We ran DFT-r2SCAN on Ca3Ir4Ge4 (space group I-43m) and found that its magnetic moment is 0.00 μ_B/atom.
When Ni2CoSe3 (space group P63/mcm) is calculated with DFT-r2SCAN, the mass density is 7.16 g/cm^3, the formation energy with respect to competing phases is 49 meV atom⁻¹, the atomisation energy per atom is 3.89 eV per atom and the D(EF) is 0.37 per eV per atom.